- Zr3Sn2Se8 in C2/m, Sn on Se's site, site 4i at 0.11 0 0.4, in the growth that favours it most: r2SCAN+rVV10 with HSE06 band edges (remark: further charges may be stable) formation energy (charge -2, Fermi level at VBM) 3.58 eV
- Zn3MgO4 in #31, F atom occupying an O lattice site, site 2a at 0 0.83 0.12, in the growth that favours it most: r2SCAN with HSE06 band edges formation energy (charge +1, Fermi level at VBM) -1.90 eV, formation energy (charge 0, Fermi level at VBM) 1.25 eV
- ZrKCsS3 in #15, vacant S site, site 4e at 0 0.79 0.25, in the growth that favours it most: r2SCAN+rVV10 with HSE06 band edges (remark: further charges may be stable) formation energy (charge +2, Fermi level at VBM) -2.65 eV, formation energy (charge +1, Fermi level at VBM) -0.98 eV, formation energy (charge 0, Fermi level at VBM) 1.37 eV
- alpha-antimony tritelluride, Mo at an interstitial site, in the growth that favours it most: r2SCAN+rVV10 with HSE06 band edges formation energy (charge +2, Fermi level at VBM) 2.00 eV, formation energy (charge +1, Fermi level at VBM) 2.34 eV, formation energy (charge 0, Fermi level at VBM) 2.63 eV
- Mg2C3 in Pnnm, Al on C's site, site 2a at 0 0 0, in the growth that favours it most: r2SCAN with HSE06 band edges (remark: further charges may be stable) formation energy (charge +3, Fermi level at VBM) 2.51 eV, formation energy (charge +2, Fermi level at VBM) 2.89 eV, formation energy (charge +1, Fermi level at VBM) 3.78 eV, formation energy (charge -1, Fermi level at VBM) 5.42 eV
- 3C-SiC in F-43m, K on Si's site, in the growth that favours it most: r2SCAN with HSE06 band edges formation energy (charge +2, Fermi level at VBM) 8.54 eV, formation energy (charge +1, Fermi level at VBM) 8.00 eV, formation energy (charge 0, Fermi level at VBM) 9.53 eV, formation energy (charge -1, Fermi level at VBM) 11.62 eV, formation energy (charge -2, Fermi level at VBM) 14.23 eV
- InBi3O6 in #148, Fe atom occupying an In lattice site, site 3a at 0 0 0, in the growth that favours it most: r2SCAN with HSE06 band edges (remark: further charges may be stable) formation energy (charge +2, Fermi level at VBM) -1.85 eV, formation energy (charge -1, Fermi level at VBM) 2.51 eV, formation energy (charge -2, Fermi level at VBM) 6.01 eV
- LaOS in #64, vacant O site, in the growth that favours it most: r2SCAN with HSE06 band edges formation energy (charge +2, Fermi level at VBM) 1.63 eV, formation energy (charge +1, Fermi level at VBM) 2.50 eV, formation energy (charge 0, Fermi level at VBM) 2.17 eV
- BiAg2O3 in #34, Cl atom occupying an O lattice site, site 4c at 0.11 0.71 0.51, in equilibrium with the phases into which the crystal would decompose: r2SCAN with HSE06 band edges (remark: further charges may be stable) formation energy (charge -1, Fermi level at VBM) 2.30 eV
- anhydrite (calcium sulphate), Cl atom occupying an O lattice site, site 8g at 0.17 0.51 0.25, in the growth that favours it most: r2SCAN with HSE06 band edges formation energy (charge +1, Fermi level at VBM) -0.49 eV, formation energy (charge 0, Fermi level at VBM) 2.84 eV, formation energy (charge -1, Fermi level at VBM) 6.77 eV
- Nb2OF8 in #13, H at an interstitial site, in the growth that favours it most: r2SCAN+rVV10 with HSE06 band edges formation energy (charge +1, Fermi level at VBM) -3.52 eV, formation energy (charge 0, Fermi level at VBM) 0.68 eV, formation energy (charge -1, Fermi level at VBM) 7.00 eV
- InBiSe3 in #160, Mg atom occupying an In lattice site, in the growth that favours it most: r2SCAN+rVV10 with HSE06 band edges formation energy (charge +1, Fermi level at VBM) 1.29 eV, formation energy (charge 0, Fermi level at VBM) 0.91 eV, formation energy (charge -1, Fermi level at VBM) 0.92 eV